Calculated properties

According to r2SCAN+U, MoLiO2 (space group No. 166) has an electron effective mass of 2.50 m0.
At the DFT (r2SCAN) level, InAuPdLa (space group No. 160) shows a real part of the relative permittivity at 633 nm of -4.8 and an imaginary part of the dielectric function at 633 nm of 8.2.
According to DFT (PBEsol), SrYNO (space group P4/mmm) has a formation energy from the elements of -2.20 eV atom⁻¹.
According to r2SCAN+rVV10, AcNaFr2I6 (space group No. 225) has a principal EFG component Vzz at the Fr site of 0.00 ×10²¹ V/m², a principal EFG component Vzz at the Na site of 0.00 ×10²¹ V/m², a principal EFG component Vzz at the Ac site of 0.00 ×10²¹ V/m², a principal EFG component Vzz at the I site of 6.54 ×10²¹ V/m², an asymmetry parameter η of the I EFG tensor of 0.00 and an unsigned quadrupole coupling constant (QCC) of I of 109 MHz.